At the r2SCAN shifted to the HSE06 gap level, InCr5S8 (C2/m) shows a refractive index n (λ → ∞) of 3.04, an electronic part of the relative permittivity (ε_el) of 9.26, a refractive index at a wavelength of 589 nm of 3.54, a long-wavelength refractive-index anisotropy of 0.165, a birefringence value (Δn) at λ = 589 nm of 0.263 and a photon energy hν at the 1 per micron onset of direct absorption of 2.36 eV.